Within DFT-r2SCAN, tetragonal AlZn$_4$Ag$_5$ (space group P4/mmm) is found to have a theoretical band gap of 0.00 eV.
Within DFT-r2SCAN, ScInS2 (space group P63/mmc) is found to have a Pugh's ratio B/G of 1.71, a compressional wave velocity of 4.74 km/s, a speed of sound (transverse waves) of 2.72 km/s, a Debye-averaged speed of sound of 3.02 km/s, a Debye temperature of 318 K and a minimal lattice thermal conductivity (k$_{min}$) of 0.71 W/m·K.
Within r2SCAN+rVV10, orthorhombic ScTe$_2$ (space group Cmcm) is found to have a wavelength of the reflectance dip of 440 nm and a reflectance at the local minimum of the reflection spectrum of 36 %.
Within EAM (force field), cubic AgPt$_7$ (space group Fm$\bar{3}$m) is found to have a Voigt–Reuss–Hill shear modulus of 64.62 GPa, a Young's modulus E in the Hill approximation of 179.7 GPa, an elastic constant C$_{11}$ of 334.5 GPa, an elastic constant C$_{12}$ of 242.8 GPa, an elastic constant C$_{44}$ of 81.31 GPa and a VRH Poisson's ratio of 0.390.